First-principles data

When RbBeB3O6 in R3 is calculated with HSE06, the calculated minimum vertical gap between the valence and conduction bands is 7.35 eV.
We ran r2SCAN+rVV10 on Rb3AuSn4 in Pmmn and found that its calculated band-gap energy is 0.7 eV.
When TiMo2CN2 in P63/mmc is calculated with r2SCAN, the formation enthalpy is -0.8 eV per atom.
We ran r2SCAN+rVV10 on SrEu(CO3)2 in Pm and found that its ρ is 4.62 g cm⁻³, its E_hull (compound itself excluded from the hull) is 21 meV atom⁻¹ and its cohesive energy of the solid is 6.14 eV per atom.
We ran r2SCAN on cubic lead(II) titanate and found that its ρ is 8.26 g cm⁻³, its E_hull (compound itself excluded from the hull) is 30 meV atom⁻¹ and its cohesive energy of the solid is 5.72 eV per atom. When PbTiO3 (P4mm) is measured, the density is 7.96 g/cm³.
When Tl3Sb2Br9 in P321 is calculated with PBE, the volume per atom is 40 A^3/atom.
We ran LDA on wurtzite boron nitride and found that its ε(0) is 7. As measured, BN (phase not stated) has a static permittivity of 7.1.
When B2 RhMg is calculated with PBEsol, the Drude plasma energy ħω_p averaged over directions is 7.014 eV and the orientation-averaged ρλ product is 7.690 10⁻¹⁶ Ω m².
When LuYAu2 in Fm-3m is calculated with PBEsol, the formation enthalpy is -0.9 eV per atom.
We ran PBEsol on the point defect O_i (q = 0) in dilithium oxide in Fm-3m (48 atoms per supercell) and found that its largest host-atom relaxation distance is 0.721 Å.
When YFe3Rh2 in P6/mmm is calculated with PBE, the net magnetic moment μ is 0.0 μ_B/atom.
When RaSrZrO4 in C2/m is calculated with r2SCAN, the calculated band-gap energy is 3.7 eV.
When Tm2SiI2 in R-3m is calculated with rev-vdW-DF2, the volume per atom is 31 A^3/atom.
When IrPdBe2 in Fm-3m is calculated with r2SCAN, the formation enthalpy is -0.6 eV per atom.
When Ga2InN3 in I-4m2 is calculated with optB88-vdW, the harmonic average of the effective mass of holes over crystal directions is 0.174 m₀.
We ran WC on CuAl3 in I4/mmm and found that its DOS near EF (about ±0.2 eV) is 0.338 states/eV per atom and its mean carrier speed at the Fermi energy is 12.70 10⁵ m/s.
When AlB2N2P in I-4m2 is calculated with GW (G₀W₀@PBE), the calculated band-gap energy is 2.0 eV.
When Li3BaCd2 in P6/mmm is calculated with PBEsol, the volume per atom is 25 A^3/atom.
We ran PBE on LiBOF2 in Pna21 and found that its ρ is 2.27 g cm⁻³, its E_hull (compound itself excluded from the hull) is 26 meV atom⁻¹ and its cohesive energy of the solid is 5.42 eV per atom.
We ran r2SCAN+D3(BJ) on a sheet of MoSSe in P-3m1 (1 layer) and found that its cleaving energy is 0.4 J/m².
We ran PBEsol on rock-salt barium monoselenide (under biaxial strain of +0.75% in the (001) plane) and found that its polycrystalline longitudinal sound velocity is 3.680 km s⁻¹, its S-wave velocity of the polycrystalline material is 2.121 km s⁻¹ and its elastic-constant Debye temperature TD is 212.9 K.
We ran LDA on Ru2IrNi in P-6m2 and found that its formation enthalpy is 0.1 eV per atom.
We ran GW (G₀W₀@PBE) on rock-salt calcium monoselenide (uniaxial strain ε = +1% along [001]) and found that its calculated smallest direct gap is 4.625 eV. As measured, unstrained CaSe (NaCl structure, Fm-3m) has a smallest direct gap of 4.9 eV (2 K, at X).
When AgTe3 in C2 is calculated with r2SCAN, the ρ is 5.52 g cm⁻³, the E_hull (compound itself excluded from the hull) is 58 meV atom⁻¹ and the cohesive energy of the solid is 2.40 eV per atom.